r2SCAN+rVV10 gives Ba₇ZnBi₂O₂ [I4/mmm] a net magnetic moment of 0.17 μB/atom. r2SCAN + spin-orbit coupling gives electrons in SrV2O6 [C2/c] a Seebeck coefficient at 900 K (doping 1e+18 per cm³) of -840 μV/K, a Seebeck coefficient at 900 K (doping 1e+19 per cm³) of -642 μV/K, a Seebeck coefficient at 900 K (doping 1e+20 per cm³) of -443 μV/K and a Seebeck coefficient at 900 K (doping 1e+21 per cm³) of -246 μV/K. r²SCAN predicts that CuAgZn₃ [Pnma] has a reflectance (450 nm) of 70 %, a reflectance (550 nm) of 76 %, a reflectance (633 nm) of 75 % and a reflectance (650 nm) of 75 %. r2SCAN+rVV10 gives Ge₀.₁₇Sb₀.₃₉Te₀.₄₄ glass (remark: a learned potential made the glass) a harmonic heat capacity (500 K) of 0.213 J/(g K) and a harmonic heat capacity (600 K) of 0.214 J/(g K). r²SCAN predicts that the (1 1 1) face of YPd₂In [Fm3̄m] (terminated by half a layer of In over Pd) has a work function of 4.29 eV. r²SCAN predicts that the (100) surface of V12Ga3Ge [Pmmm] has a surface energy of 2.23 J/m2. BEEF-vdW gives the (0 0 1) face of Nb₆WMo₅ [Immm] (13.6 Å film) a calculated band gap of 0.00 eV. r2SCAN+rVV10 gives Tl3CaIn3I8 [R-3m] a field gradient Vzz (Tl) of 3.51 ×10²¹ V/m², a field gradient's asymmetry (Tl) of 0.43, a field gradient Vzz (Ca) of 0.064 ×10²¹ V/m², a field gradient's asymmetry (Ca) of 0.00, a quadrupole coupling size (Ca) of 0.063 MHz and a highest NQR line (Ca) of 0.014 MHz. r²SCAN gives MoNi₄Pt₄ [I4/mmm] (remark: metallic, and in good metals electrons carry most of the heat) a bulk over shear modulus of 2.56, a longitudinal sound speed of 4.83 km/s, a transverse sound speed of 2.45 km/s, a mean sound speed of 2.75 km/s, a Debye temperature of 344 K and a minimum lattice thermal conductivity of 0.96 W/(m K). r2SCAN+SOC predicts that TaGeSi [Cmmm] has a volume of 15.3 Å³/atom. r²SCAN gives HfTi₃CN₃ [Pm3̄m] a mean Bader charge (Hf) of 2.21 e, a mean Bader charge (Ti) of 1.79 e, a mean Bader charge (C) of -1.96 e and a mean Bader charge (N) of -1.87 e. r²SCAN predicts that Hf₂Ir₃Ni₃ [Pmmm] has a lattice constant a of 3.853 Å, a lattice constant b of 3.869 Å, a lattice constant c of 7.561 Å, a density of 16.35 g/cm³, a mean distance to the nearest neighbour of 2.690 Å and a mean distance from Hf to its 12 nearest neighbours of 2.711 Å. r2SCAN+rVV10 predicts that Fr₂TlSbBr₆ [Fm3̄m] has a volume of 40.1 Å³/atom. r2SCAN + spin-orbit coupling predicts that electrons in SrHfF6 [P21/c] has a Seebeck coefficient at 600 K (doping 1e+18 per cm³) of -751 μV/K, a Seebeck coefficient at 600 K (doping 1e+19 per cm³) of -553 μV/K, a Seebeck coefficient at 600 K (doping 1e+20 per cm³) of -359 μV/K and a Seebeck coefficient at 600 K (doping 1e+21 per cm³) of -190 μV/K. r²SCAN predicts that MoRhPd₂ [R3m] has a reflectance (450 nm) of 70 %, a reflectance (550 nm) of 70 %, a reflectance (633 nm) of 71 % and a reflectance (650 nm) of 72 %. r2SCAN with HSE06 band edges predicts that the O vacancy (V_O) in SrBi₆O₄(PO₄)₄ [P1̄] (site 2i at 0.32 0.91 0.9) (remark: further charges may be stable) has a zero phonon line (hole capture at charge 0) of 2.56 eV, a relaxation energy (hole capture at charge 0) of 1.08 eV, a mean phonon energy (hole capture at charge 0) of 43 meV, a classical barrier to nonradiative capture (hole capture at charge 0) of 0.51 eV, an emission peak if radiative (hole capture at charge 0) of 1.49 eV and an emission width at 300 K (hole capture at charge 0) of 0.61 eV.